Calculated properties

Calculations on Li2B2S7 (C2/c) with r2SCAN meta-GGA yield a m*_DOS (electrons) of 2.2 m_e, a conduction-band effective DOS at room temperature of 8.3e+19 per cm³, an E_CB2 − E_CB1 of 0.23 eV, an effective mass of holes of 2.3 m_e, a hole DOS effective mass of 3.3 m_e and a hole effective density of states (Nv) at room temperature of 1.5e+20 per cm³. Calculations on CsHoZnSe3 (No. 63) with r²SCAN+rVV10 yield a m*_DOS (electrons) of 0.86 m_e, a conduction-band effective DOS at room temperature of 2e+19 per cm³, an E_CB2 − E_CB1 of 0.26 eV, an effective mass of holes of 0.65 m_e, a hole DOS effective mass of 1.1 m_e and a hole effective density of states (Nv) at room temperature of 3.1e+19 per cm³. With r²SCAN+U, we obtain for Ra2CrPuO6 (No. 225) a m*_DOS (electrons) of 22 m_e, a conduction-band effective DOS at room temperature of 2.6e+21 per cm³, an energy distance to the next-lowest conduction band with the same spin orientation of 0.50 eV, an exchange splitting between the conduction band minima of the two spin channels of 0.35 eV, an effective mass of holes of 2.7 m_e and a hole DOS effective mass of 7.3 m_e. Calculations on KAc2PaSe6 (No. 146) with r²SCAN+rVV10 yield a m*_DOS (electrons) of 28 m_e, a conduction-band effective DOS at room temperature of 3.7e+21 per cm³, an E_CB2 − E_CB1 of 0.19 eV, an effective mass of holes of 4.8 m_e, a hole DOS effective mass of 7.6 m_e and a hole effective density of states (Nv) at room temperature of 5.3e+20 per cm³. Calculations on 4M-YSeF with r2SCAN meta-GGA yield a m*_DOS (electrons) of 2.5 m_e, a conduction-band effective DOS at room temperature of 9.8e+19 per cm³, an E_CB2 − E_CB1 of 0.00 eV, an effective mass of holes of 0.67 m_e, a hole DOS effective mass of 0.83 m_e and a hole effective density of states (Nv) at room temperature of 1.9e+19 per cm³. With r2SCAN meta-GGA, we obtain for Cs2PdAuO4 (No. 38) a m*_DOS (electrons) of 4.7 m_e, a conduction-band effective DOS at room temperature of 2.5e+20 per cm³, an energy distance to the next-lowest conduction band with the same spin orientation of 0.02 eV, an exchange splitting between the conduction band minima of the two spin channels of 1.80 eV, an effective mass of holes of 1.5 m_e and a hole DOS effective mass of 2.5 m_e. Calculations on ZnFeO3 (No. 2) with r²SCAN+U yield a m*_DOS (electrons) of 8.2 m_e, a conduction-band effective DOS at room temperature of 5.9e+20 per cm³, an energy distance to the next-lowest conduction band with the same spin orientation of 1.24 eV, an effective mass of holes of 4.1 m_e, a hole DOS effective mass of 5.4 m_e and a hole effective density of states (Nv) at room temperature of 3.1e+20 per cm³. Calculations on Na2PaS3 (No. 12) with r2SCAN meta-GGA yield a m*_DOS (electrons) of 14 m_e, a conduction-band effective DOS at room temperature of 1.3e+21 per cm³, an energy distance to the next-lowest conduction band with the same spin orientation of 0.01 eV, a hole DOS effective mass of 30 m_e, a hole effective density of states (Nv) at room temperature of 4.1e+21 per cm³ and a separation of the two highest valence bands in the VBM spin channel of 2.36 eV. Calculations on Li4YOsO6 (No. 5) with r2SCAN meta-GGA yield a m*_DOS (electrons) of 11 m_e, a conduction-band effective DOS at room temperature of 9.5e+20 per cm³, an energy distance to the next-lowest conduction band with the same spin orientation of 0.02 eV, an effective mass of holes of 7.9 m_e, a hole DOS effective mass of 6.4 m_e and a hole effective density of states (Nv) at room temperature of 4e+20 per cm³. Calculations on Na3Y2AcS6 (C2/m) with r2SCAN meta-GGA yield a m*_DOS (electrons) of 1.1 m_e, a conduction-band effective DOS at room temperature of 2.8e+19 per cm³, an E_CB2 − E_CB1 of 0.41 eV, an effective mass of holes of 1.6 m_e, a hole DOS effective mass of 4.6 m_e and a hole effective density of states (Nv) at room temperature of 2.5e+20 per cm³. With r²SCAN+U+rVV10, we obtain for Cs2MnPdBr6 (No. 225) a m*_DOS (electrons) of 0.54 m_e, a conduction-band effective DOS at room temperature of 9.8e+18 per cm³, an energy distance to the next-lowest conduction band with the same spin orientation of 1.59 eV, an exchange splitting between the conduction band minima of the two spin channels of 3.23 eV, an effective mass of holes of 1.4 m_e and a hole DOS effective mass of 5.2 m_e. With r2SCAN meta-GGA, we obtain for AgRhSe2 (No. 12) a m*_DOS (electrons) of 0.48 m_e, a conduction-band effective DOS at room temperature of 8.4e+18 per cm³, an E_CB2 − E_CB1 of 0.87 eV, an effective mass of holes of 0.86 m_e, a hole DOS effective mass of 1.8 m_e and a hole effective density of states (Nv) at room temperature of 6e+19 per cm³. With r²SCAN+U, we obtain for BeNiPdO4 (Imma) a m*_DOS (electrons) of 1.8 m_e, a conduction-band effective DOS at room temperature of 5.8e+19 per cm³, an energy distance to the next-lowest conduction band with the same spin orientation of 0.00 eV, an effective mass of holes of 2.2 m_e, a hole DOS effective mass of 4.5 m_e and a hole effective density of states (Nv) at room temperature of 2.4e+20 per cm³. With r2SCAN meta-GGA, we obtain for RbSi3BO8 (No. 5) a m*_DOS (electrons) of 0.50 m_e, a conduction-band effective DOS at room temperature of 9e+18 per cm³, an E_CB2 − E_CB1 of 2.12 eV, an effective mass of holes of 6.6 m_e, a hole DOS effective mass of 8.8 m_e and a hole effective density of states (Nv) at room temperature of 6.6e+20 per cm³. With r²SCAN+U, we obtain for wurtzite CoO a m*_DOS (electrons) of 0.38 m_e, a conduction-band effective DOS at room temperature of 5.9e+18 per cm³, an energy distance to the next-lowest conduction band with the same spin orientation of 1.20 eV, an effective mass of holes of 3.7 m_e, a hole DOS effective mass of 4.7 m_e and a hole effective density of states (Nv) at room temperature of 2.6e+20 per cm³. Calculations on C30H40N2O2S4 (No. 2) with r²SCAN+rVV10 yield a m*_DOS (electrons) of 3.9 m_e, a conduction-band effective DOS at room temperature of 1.9e+20 per cm³, an E_CB2 − E_CB1 of 1.24 eV, an effective mass of holes of 6.9 m_e, a hole DOS effective mass of 8.7 m_e and a hole effective density of states (Nv) at room temperature of 6.5e+20 per cm³. Calculations on Na2Ca3Cl8 (No. 12) with r²SCAN+rVV10 yield a m*_DOS (electrons) of 0.51 m_e, a conduction-band effective DOS at room temperature of 9e+18 per cm³, an E_CB2 − E_CB1 of 0.06 eV, an effective mass of holes of 4.4 m_e, a hole DOS effective mass of 7.2 m_e and a hole effective density of states (Nv) at room temperature of 4.8e+20 per cm³. With r²SCAN+rVV10, we obtain for C20H12F6O4 (No. 2) a m*_DOS (electrons) of 6.6 m_e, a conduction-band effective DOS at room temperature of 4.3e+20 per cm³, an E_CB2 − E_CB1 of 2.14 eV, an effective mass of holes of 13 m_e, a hole DOS effective mass of 15 m_e and a hole effective density of states (Nv) at room temperature of 1.5e+21 per cm³. Calculations on Cs2CeAc2S6 (No. 12) with r²SCAN+rVV10 yield a m*_DOS (electrons) of 33 m_e, a conduction-band effective DOS at room temperature of 4.7e+21 per cm³, an E_CB2 − E_CB1 of 0.14 eV, an effective mass of holes of 2.3 m_e, a hole DOS effective mass of 3.6 m_e and a hole effective density of states (Nv) at room temperature of 1.7e+20 per cm³. Calculations on C19H16ClNO (No. 2) with r²SCAN+rVV10 yield a m*_DOS (electrons) of 2.3 m_e, a conduction-band effective DOS at room temperature of 9e+19 per cm³, an E_CB2 − E_CB1 of 0.21 eV, an effective mass of holes of 2.0 m_e, a hole DOS effective mass of 2.4 m_e and a hole effective density of states (Nv) at room temperature of 9.6e+19 per cm³. Calculations on Sr2CmSbO6 (No. 14) with r2SCAN meta-GGA yield a m*_DOS (electrons) of 0.41 m_e, a conduction-band effective DOS at room temperature of 6.6e+18 per cm³, an energy distance to the next-lowest conduction band with the same spin orientation of 0.40 eV, an effective mass of holes of 2.2 m_e, a hole DOS effective mass of 3.7 m_e and a hole effective density of states (Nv) at room temperature of 1.8e+20 per cm³. With r²SCAN+rVV10, we obtain for CH3Br (Cmc21) a m*_DOS (electrons) of 1.4 m_e, a conduction-band effective DOS at room temperature of 4e+19 per cm³, an E_CB2 − E_CB1 of 0.82 eV, an effective mass of holes of 3.4 m_e, a hole DOS effective mass of 8.5 m_e and a hole effective density of states (Nv) at room temperature of 6.3e+20 per cm³. Calculations on Ba3TbInS6 (No. 167) with r²SCAN+rVV10 yield a m*_DOS (electrons) of 0.67 m_e, a conduction-band effective DOS at room temperature of 1.4e+19 per cm³, an E_CB2 − E_CB1 of 0.20 eV, an effective mass of holes of 1.8 m_e, a hole DOS effective mass of 4.7 m_e and a hole effective density of states (Nv) at room temperature of 2.6e+20 per cm³. Calculations on Sr2Al3O6F (No. 2) with r2SCAN meta-GGA yield a m*_DOS (electrons) of 0.45 m_e, a conduction-band effective DOS at room temperature of 7.5e+18 per cm³, an E_CB2 − E_CB1 of 1.20 eV, an effective mass of holes of 28 m_e, a hole DOS effective mass of 12 m_e and a hole effective density of states (Nv) at room temperature of 1.1e+21 per cm³. With r²SCAN+U, we obtain for NiGaCrO4 (No. 74) a m*_DOS (electrons) of 1.9 m_e, a conduction-band effective DOS at room temperature of 6.6e+19 per cm³, an energy distance to the next-lowest conduction band with the same spin orientation of 0.00 eV, an effective mass of holes of 2.5 m_e, a hole DOS effective mass of 3.3 m_e and a hole effective density of states (Nv) at room temperature of 1.5e+20 per cm³. With r²SCAN+rVV10, we obtain for Cs2MgTe2 (No. 72) a m*_DOS (electrons) of 0.26 m_e, a conduction-band effective DOS at room temperature of 3.3e+18 per cm³, an E_CB2 − E_CB1 of 0.63 eV, an effective mass of holes of 1.4 m_e, a hole DOS effective mass of 1.4 m_e and a hole effective density of states (Nv) at room temperature of 4.2e+19 per cm³. With r²SCAN+U, we obtain for RbCe(CO3)2 (No. 15) a m*_DOS (electrons) of 20 m_e, a conduction-band effective DOS at room temperature of 2.3e+21 per cm³, an energy distance to the next-lowest conduction band with the same spin orientation of 0.00 eV, an exchange splitting between the conduction band minima of the two spin channels of 0.73 eV, a hole DOS effective mass of 30 m_e and a hole effective density of states (Nv) at room temperature of 4.2e+21 per cm³. With r²SCAN+U, we obtain for K2RaMnV2O8 (No. 164) a m*_DOS (electrons) of 3.1 m_e, a conduction-band effective DOS at room temperature of 1.4e+20 per cm³, an energy distance to the next-lowest conduction band with the same spin orientation of 0.00 eV, an exchange splitting between the conduction band minima of the two spin channels of 0.12 eV, an effective mass of holes of 29 m_e and a hole DOS effective mass of 18 m_e. With r2SCAN meta-GGA, we obtain for Ag2ZnIn2S5 (Cm) a m*_DOS (electrons) of 0.15 m_e, a conduction-band effective DOS at room temperature of 1.5e+18 per cm³, an E_CB2 − E_CB1 of 1.58 eV, an effective mass of holes of 0.78 m_e, a hole DOS effective mass of 1.9 m_e and a hole effective density of states (Nv) at room temperature of 6.4e+19 per cm³. With r2SCAN meta-GGA, we obtain for ThZrN2Te (No. 11) a m*_DOS (electrons) of 1.9 m_e, a conduction-band effective DOS at room temperature of 6.3e+19 per cm³, an E_CB2 − E_CB1 of 0.00 eV, an effective mass of holes of 0.55 m_e, a hole DOS effective mass of 0.85 m_e and a hole effective density of states (Nv) at room temperature of 2e+19 per cm³. Calculations on KMgCl3 (No. 221) with r2SCAN meta-GGA yield a m*_DOS (electrons) of 0.39 m_e, a conduction-band effective DOS at room temperature of 6e+18 per cm³, an E_CB2 − E_CB1 of 0.84 eV, an effective mass of holes of 1.8 m_e, a hole DOS effective mass of 7.2 m_e and a hole effective density of states (Nv) at room temperature of 4.8e+20 per cm³. Calculations on SeO2 (Cc) with r²SCAN+rVV10 yield a m*_DOS (electrons) of 3.9 m_e, a conduction-band effective DOS at room temperature of 1.9e+20 per cm³, an E_CB2 − E_CB1 of 0.33 eV, an effective mass of holes of 3.5 m_e, a hole DOS effective mass of 5.1 m_e and a hole effective density of states (Nv) at room temperature of 2.9e+20 per cm³.